Task: estimate the r²SCAN result for SrZn2O3 (Cmc21, no. 36).
Answer: net magnetic moment per formula unit 0.00 μB

Task: estimate the r2SCAN+rVV10 result for NaCl-type ScSe.
Answer: net magnetic moment per formula unit 0.00 μB

Q: What does HSE give for Cu2RhSiSe4 (I-42m)?
A: The net magnetic moment is 0.00 μB/formula unit.

Q: What does GGA-PBE give for MgI2 (P-3m1, no. 164)?
A: The total magnetic moment is 0.00 μB/formula unit.

Q: What does r²SCAN give for RaNiO3 (P63/mmc)?
A: The magnetic moment per formula unit is 0.00 μB.

Task: estimate the r²SCAN result for Ba3FeSbO7 (Cmcm).
Answer: total magnetic moment per formula unit 0.00 μB

Task: estimate the rVV10 result for Pb2Cr2Te5 (P-3m1, no. 164) (remark: another spin order may be lower).
Answer: net moment 6.24 μB/formula unit

Task: estimate the r²SCAN result for VFe3Al4 (I4/mmm, no. 139).
Answer: magnetic moment 0.00 μB per formula unit

Q: What does LDA give for Zn2MnPN4 (Amm2, no. 38)?
A: The net magnetic moment is 0.00 μB per formula unit.

Q: What does r²SCAN give for Lu6WO12 (R-3, no. 148)?
A: The total spin moment is 0.00 μB per formula unit.

Task: estimate the LDA result for ZnCo3Ge2 (P6/mmm, no. 191) (remark: other calculations of this phase find no net moment).
Answer: total spin moment 0.76 μB/formula unit

Task: estimate the r²SCAN result for Ir2Ge3 (R-3c).
Answer: total spin moment 0.00 μB per formula unit

Q: What does GGA-PBE give for GdMgAu2 (P4/mmm, no. 123)?
A: The total spin moment is 0.00 μB/formula unit.

Task: estimate the MS2 result for layered perovskite Sr2RuO4 (I4/mmm).
Answer: total spin moment per formula unit 2.00 μB

Task: estimate the GGA-PBE result for CrMnB4 (Pmmm, no. 47) (remark: not the ground state).
Answer: magnetic moment per formula unit 1.20 μB

Q: What does r²SCAN give for Pd3Te2 (I4132, no. 214)?
A: The net moment is 0.00 μB/formula unit.

Q: What does r2SCAN+rVV10 give for Ba2Cu2ThTe5 (C2/m)?
A: The total spin moment is 0.00 μB per formula unit.

Q: What does r²SCAN give for Cu2Cd2O5 (Fdd2, no. 43)?
A: The total magnetic moment is 0.00 μB/formula unit.

Task: estimate the SCAN result for Ag2NbSbO6 (C2/m, no. 12).
Answer: total magnetic moment per formula unit 0.00 μB

Task: estimate the r2SCAN+rVV10 result for ScOs2As (Fm-3m, no. 225).
Answer: net magnetic moment per formula unit 0.00 μB

Q: What does r²SCAN give for NaCu4Sb2 (R-3m)?
A: The net magnetic moment is 0.00 μB per formula unit.

Q: What does r²SCAN give for Ba2EuPoO6 (C2/m, no. 12)?
A: The magnetic moment is 0.00 μB per formula unit.

Task: estimate the r2SCAN+rVV10 result for Cs7Sn2I8Br3 (P4/mmm, no. 123).
Answer: net moment 0.00 μB/formula unit

Q: What does r2SCAN+U give for Be4MnO5 (Pmn21, no. 31)?
A: The total magnetic moment is 0.00 μB per formula unit.

Q: What does r2SCAN+U give for KTl4Np3O12 (I4/mmm)?
A: The magnetic moment per formula unit is 0.00 μB.

Q: What does GGA-PBE give for UVN3 (Pnma, no. 62)?
A: The total magnetic moment is 0.00 μB/formula unit.

Q: What does r2SCAN+U give for LiAgCo2O4 (P63/mmc, no. 194)?
A: The net moment is 0.00 μB/formula unit.

Task: estimate the r²SCAN result for Ta5C4 (C2/m, no. 12).
Answer: net moment 0.00 μB/formula unit

Task: estimate the r²SCAN result for Y2ZrO5 (P-1, no. 2).
Answer: total spin moment 0.00 μB/formula unit

Task: estimate the mBEEF result for Ti3Mo2Co (P4/mmm).
Answer: magnetic moment 0.12 μB/formula unit

Task: estimate the r²SCAN result for Ca5Y3Mn3Ti5O24 (P1, no. 1) (remark: the magnetic order is undecided).
Answer: total magnetic moment per formula unit 12.0 μB

Q: What does r²SCAN give for Fe2(OH)3Cl (P-1)?
A: The magnetic moment is 0.00 μB/formula unit.